DFT results

Task: estimate the HSE06 + SOC result for hole carriers in potassium gallium hydride (space group Pnma).
Answer: Seebeck coefficient at 900 K (doping 1e+18 per cm³) 808 μV/K, Seebeck coefficient at 900 K (doping 1e+19 per cm³) 609 μV/K, Seebeck coefficient at 900 K (doping 1e+20 per cm³) 412 μV/K and Seebeck coefficient at 900 K (doping 1e+21 per cm³) 217 μV/K

Task: estimate the r2SCAN + SOC result for hole carriers in TmO₂H₂Cl (space group P2₁/m).
Answer: Seebeck coefficient at 900 K (doping 1e+18 per cm³) 747 μV/K, Seebeck coefficient at 900 K (doping 1e+19 per cm³) 549 μV/K, Seebeck coefficient at 900 K (doping 1e+20 per cm³) 353 μV/K and Seebeck coefficient at 900 K (doping 1e+21 per cm³) 175 μV/K

Task: estimate the r2SCAN + SOC result for hole carriers in mercury indium sulfide (space group Fd3̄m) (remark: The undoped crystal's own electrons and holes change the coefficient by 10 μV/K or more up to 10¹⁹ per cm³ at 900 K, and the second set's often at heavier doping and lower temperature too. Those values hang on the gap, and on giving electrons and holes the same relaxation time. r2SCAN usually makes a gap too narrow. HSE06 gives these bands a gap of 1.42 eV).
Answer: Seebeck coefficient at 900 K (doping 1e+18 per cm³) 114 μV/K, Seebeck coefficient at 900 K (doping 1e+19 per cm³) 600 μV/K, Seebeck coefficient at 900 K (doping 1e+20 per cm³) 417 μV/K and Seebeck coefficient at 900 K (doping 1e+21 per cm³) 220 μV/K

Task: estimate the r2SCAN + SOC result for hole carriers in trigonal barium disilicide (remark: The undoped crystal's own electrons and holes change the coefficient by 10 μV/K or more up to 10²¹ per cm³ at 300 K, up to 10²¹ at 600 K and up to 10²¹ at 900 K, and the second set's often at heavier doping and lower temperature too. Those values, of which some even have their sign reversed, hang on the overlap, and on giving electrons and holes the same relaxation time. r2SCAN can close a real gap. HSE06 gives these bands no gap).
Answer: Seebeck coefficient at 900 K (doping 1e+18 per cm³) -7 μV/K, Seebeck coefficient at 900 K (doping 1e+19 per cm³) -7 μV/K, Seebeck coefficient at 900 K (doping 1e+20 per cm³) -6 μV/K and Seebeck coefficient at 900 K (doping 1e+21 per cm³) -3 μV/K

Q: What does HSE06 + SOC give for electrons as charge carriers in Sc₂Cu₂Ba₃O₅S₂ (space group I4/mmm)?
A: The Seebeck coefficient at 900 K (doping 1e+18 per cm³) is -544 μV/K, the Seebeck coefficient at 900 K (doping 1e+19 per cm³) is -348 μV/K, the Seebeck coefficient at 900 K (doping 1e+20 per cm³) is -165 μV/K and the Seebeck coefficient at 900 K (doping 1e+21 per cm³) is -100 μV/K.

Q: What does r2SCAN + SOC give for hole carriers in Cd₂OTe (space group I4̄2d) (remark: The undoped crystal's own electrons and holes change the coefficient by 10 μV/K or more up to 10²⁰ per cm³ at 300 K, up to 10²⁰ at 600 K and up to 10²¹ at 900 K, and the second set's often at heavier doping and lower temperature too. Those values, of which some even have their sign reversed, hang on the gap, and on giving electrons and holes the same relaxation time. r2SCAN usually makes a gap too narrow. HSE06 gives these bands a gap of 0.41 eV)?
A: The Seebeck coefficient at 900 K (doping 1e+18 per cm³) is -69 μV/K, the Seebeck coefficient at 900 K (doping 1e+19 per cm³) is -59 μV/K, the Seebeck coefficient at 900 K (doping 1e+20 per cm³) is 75 μV/K and the Seebeck coefficient at 900 K (doping 1e+21 per cm³) is 169 μV/K.

Task: estimate the r2SCAN + SOC result for hole carriers in lanthanum calcium oxyborate (space group Cm).
Answer: Seebeck coefficient at 900 K (doping 1e+18 per cm³) 749 μV/K, Seebeck coefficient at 900 K (doping 1e+19 per cm³) 550 μV/K, Seebeck coefficient at 900 K (doping 1e+20 per cm³) 353 μV/K and Seebeck coefficient at 900 K (doping 1e+21 per cm³) 161 μV/K

Q: What does HSE06 + SOC give for electrons as charge carriers in PZO (space group Pba2)?
A: The Seebeck coefficient at 900 K (doping 1e+18 per cm³) is -618 μV/K, the Seebeck coefficient at 900 K (doping 1e+19 per cm³) is -421 μV/K, the Seebeck coefficient at 900 K (doping 1e+20 per cm³) is -229 μV/K and the Seebeck coefficient at 900 K (doping 1e+21 per cm³) is -74 μV/K.

Q: What does HSE06 + SOC give for hole carriers in Mg₅SeS₄ (space group I4/mmm)?
A: The Seebeck coefficient at 900 K (doping 1e+18 per cm³) is 767 μV/K, the Seebeck coefficient at 900 K (doping 1e+19 per cm³) is 569 μV/K, the Seebeck coefficient at 900 K (doping 1e+20 per cm³) is 372 μV/K and the Seebeck coefficient at 900 K (doping 1e+21 per cm³) is 191 μV/K.

Q: What does HSE06 + SOC give for electrons as charge carriers in NaGeTaO₅ (space group C2/c)?
A: The Seebeck coefficient at 900 K (doping 1e+18 per cm³) is -633 μV/K, the Seebeck coefficient at 900 K (doping 1e+19 per cm³) is -436 μV/K, the Seebeck coefficient at 900 K (doping 1e+20 per cm³) is -249 μV/K and the Seebeck coefficient at 900 K (doping 1e+21 per cm³) is -112 μV/K.

Q: What does r2SCAN + SOC give for electrons as charge carriers in magnesium zinc selenide MgZnSe₂ (space group P3m1)?
A: The Seebeck coefficient at 900 K (doping 1e+18 per cm³) is -410 μV/K, the Seebeck coefficient at 900 K (doping 1e+19 per cm³) is -220 μV/K and the Seebeck coefficient at 900 K (doping 1e+20 per cm³) is -78 μV/K.

Q: What does HSE06 + SOC give for hole carriers in alpha-tellurium dioxide?
A: The Seebeck coefficient at 900 K (doping 1e+18 per cm³) is 822 μV/K, the Seebeck coefficient at 900 K (doping 1e+19 per cm³) is 624 μV/K, the Seebeck coefficient at 900 K (doping 1e+20 per cm³) is 426 μV/K and the Seebeck coefficient at 900 K (doping 1e+21 per cm³) is 228 μV/K.